Formula & Space group & Method & Result \\
\hline
Ba4Se3Te & Pmmm & DFT (LDA) & cell volume 287.4 Å³; number of formula units Z 1; volume per atom 35.92 Å³ \\
orthorhombic CaLaAl$_2$ & Ama2 & DFT-r2SCAN & unit cell volume 418.9 Å³; number of formula units Z 4 \\
Ni2Cu3 & C2/m & DFT (LDA) & unit cell volume (10 atoms) 104.9 Å³ \\
tetragonal PbGe$_3$ & P$\bar{4}$m2 & DFT-PBEsol & conventional cell volume 108.1 Å³; number of formula units Z 1 \\
orthorhombic Hf$_3$Si$_5$ & Cmcm & DFT-r2SCAN & unit-cell volume 533.8 Å³; number of formula units Z 4 \\
tetragonal Sr$_2$RuN$_2$ & I4/mmm & DFT-PBEsol & cell volume V (Z = 2) 186.5 Å³; volume per atom 18.65 Å³ \\
tetragonal ZrMoN$_2$ & P4/mmm & DFT (LDA) & cell volume 42.47 Å³; number of atoms in the cell 4; volume per atom 10.62 Å³ \\
orthorhombic B$_5$C$_2$ & Pnma & DFT-r2SCAN & unit cell volume (Z = 8) 404.9 Å³ \\
tetragonal Os$_3$GaAlGe$_3$ & P$\bar{4}$ & DFT-r2SCAN & volume of the conventional unit cell (32 atoms) 478.7 Å³ \\
rhombohedral Pb$_2$SeTe & R$\bar{3}$m & DFT-r2SCAN & conventional cell volume (hexagonal axes) 385.0 Å³; number of atoms in the cell 12; volume per atom 32.08 Å³ \\
orthorhombic SrTa$_2$O$_6$ (strontium metatantalate) & Pbam & HISS & unit-cell volume (Z = 2) 238.4 Å³; volume per atom 13.24 Å³ \\
tetragonal Nb$_5$WMo$_4$ & P4/mmm & DFT-PBEsol & unit cell volume (10 atoms) 163.4 Å³; volume per atom 16.34 Å³ \\
rhombohedral Ag$_2$Cu$_2$In & R$\bar{3}$m & DFT-PBEsol & cell volume V (hexagonal axes) 239.9 Å³; number of formula units Z 3 \\
Pb3Hg3STe5 & Pmmm & DFT-PBE & cell volume 373.4 Å³; number of formula units Z 1 \\
tetragonal zircon BiVO4 & I41/amd & AM05 & unit-cell volume 344.2 Å³; number of formula units Z 4 \\
tetragonal Ag$_3$Te$_2$ & P$\bar{4}$2$_1$m & r2SCAN+rVV10 & unit-cell volume 254.6 Å³; number of formula units Z 2 \\
Ag7In & Fm-3m & DFT-PBEsol & volume of the unit cell 549.8 Å³; number of formula units Z 4 \\
orthorhombic WSi$_2$ (tungsten silicide) & Cmcm & PET-OMAD-S (machine-learned potential) & unit cell volume 162.4 Å³; number of atoms in the cell 12 \\
orthorhombic V$_6$MoRh & Cmmm & r2SCAN+SOC & unit cell volume 215.4 Å³; number of formula units Z 2 \\
tetragonal SrAg$_2$Ge$_2$ & I4/mmm & PET-OMat-S (machine-learned potential) & volume of the conventional unit cell 221.2 Å³; number of atoms in the cell 10; volume per atom 22.12 Å³ \\
orthorhombic Fe$_2$CoCu & Pmmm & PET-OMat-S (machine-learned potential) & unit-cell volume (4 atoms) 45.72 Å³ \\
hexagonal Ti$_3$SiC$_2$ (titanium silicocarbide) & P6$_3$/mmc & DFT-r2SCAN & conventional cell volume (Z = 2) 144.1 Å³ \\
orthorhombic YCoGe$_2$ & Cmcm & DFT-r2SCAN & unit cell volume 280.3 Å³; number of formula units Z 4 \\
NbCo2Cu & Fm-3m & DFT-PBEsol & conventional cell volume (16 atoms) 192.4 Å³ \\